Simulation summary

* CrMoRu6 (space group P-6m2, No. 187), +2% uniaxial strain along [11-20]: PBEsol volume per atom 13.5 Å^3/atom
* LaPt3Sn (space group P4mm, No. 99), neutral La_i, 30-atom cell: HSE12s DOS within ~0.4 eV of E_F 0.390 states/eV per atom
* film of I4/mmm TiAl3(101) on Cmce LaOS(110): r²SCAN+rVV10 shortest distance across the interface 1.81 Å, interface dipole potential step ΔV 2.03 eV
* PaHBr2 (space group R3m, No. 160): r²SCAN+rVV10 calculated monolayer energy gap 0.00 eV, calculated monolayer E_g (gapped spin channel) 4.85 eV
* Ca3Ag3Zn8 (space group Immm, No. 71): r2SCAN CIELAB lightness L* 89, a* (CIELAB colour) -1, colour coordinate b* 5, C*_ab 5
* K2CoCl4F2 (space group C2/m, No. 12): r²SCAN+U largest local spin moment inside an integration sphere 1.16 μ_B
* RbLaMo2O8 (space group P4/nnc, No. 126): r2SCAN mean on-site interatomic force constant (IFC) for Rb 29 N/m, mean on-site interatomic force constant (IFC) for La 171 N/m, mean on-site interatomic force constant (IFC) for Mo 956 N/m, mean on-site interatomic force constant (IFC) for O 244 N/m
* SrAl2H2 (space group P-3m1): r2SCAN calculated band-gap energy 0.00 eV